Task: estimate the r2SCAN+rVV10 result for ErNaCs2Cl6 in No. 225.
Answer: volume of the unit cell (Z = 4) 1186 Å³ and volume per atom 29.65 Å³

Q: What does PBE give for Pt2Co3W5 in No. 123?
A: The volume of the unit cell is 141.2 Å³, the number of atoms in the cell is 10 and the volume per atom is 14.12 Å³.

Task: estimate the PBE0 result for CsBi4Te6 in C2/m.
Answer: volume of the unit cell (88 atoms) 3344 Å³

Task: estimate the r2SCAN result for La2AsTe in No. 160.
Answer: volume of the unit cell (hexagonal axes, Z = 3) 386.8 Å³